Task: estimate the DFT-r2SCAN result for Ti₄MnCo in P4/mmm.
Answer: wavelength of the dip in reflectivity 400 nm and reflectance at the local minimum of the reflection spectrum 48 %

Task: estimate the DFT-r2SCAN result for LaYIrPd in F4̄3m.
Answer: wavelength of the dip in reflectivity 510 nm and reflectance at the local minimum of the reflection spectrum 42 %

Q: What does DFT-r2SCAN give for CaCdPb in P6̄2m?
A: The wavelength of the dip in reflectivity is 460 nm and the reflectance at the local minimum of the reflection spectrum is 58 %.

Q: What does DFT-r2SCAN give for Sr₂AuGa₃Sn₄ in P4̄m2?
A: The wavelength of the dip in reflectivity is 480 nm and the reflectance at the local minimum of the reflection spectrum is 59 %.

Q: What does DFT-r2SCAN give for FrAuTl₂ in Cmcm?
A: The wavelength of the dip in reflectivity is 660 nm and the reflectance at the local minimum of the reflection spectrum is 37 %.

Task: estimate the DFT-r2SCAN result for ScNi₄Cu₂ in I4/mmm.
Answer: wavelength of the dip in reflectivity 400 nm and reflectance at the local minimum of the reflection spectrum 56 %

Task: estimate the DFT-r2SCAN result for Ca₃LaMg₄ in P4/mmm.
Answer: wavelength of the dip in reflectivity 390 nm and reflectance at the local minimum of the reflection spectrum 54 %

Q: What does DFT-r2SCAN give for Ca3Ni6Sb4As2 in Immm?
A: The wavelength of the dip in reflectivity is 440 nm and the reflectance at the local minimum of the reflection spectrum is 35 %.

Q: What does r2SCAN+rVV10 give for La₂Y₂CSb₂ in I4/mmm?
A: The wavelength of the dip in reflectivity is 700 nm and the reflectance at the local minimum of the reflection spectrum is 29 %.